First-principles data

DFT (LDA) run on TlCuZrSe3 (space group Cmcm), (110) surface, 7.4 Å film finished: surface ionization potential = 5.35 eV
DFT (r2SCAN) run on monoclinic ordered Mg0.25Zn0.75WO4 (space group P2) finished: bulk modulus K = 158 GPa
r²SCAN+rVV10 run on trigonal AsCl6PbRb (space group P312) finished: hull distance = 103 meV atom⁻¹, E_coh = 2.98 eV per atom, density ρ = 3.29 g/cm^3, E_form (SOC) = -1.290 eV per atom
rev-vdW-DF2 run on monoclinic PtS2Te2V (space group P2/m), at the lattice parameters of NbPtS2Te2 finished: average nearest-neighbor distance ⟨d_NN⟩ = 2.504 Å, average of the 4 shortest interatomic distances from the V site = 2.380 Å